crystal & space group & theory & net magnetic moment [μB/formula unit] \\
\hline
V3CrAl2C2 & P3m1 & r2SCAN & 0.00 \\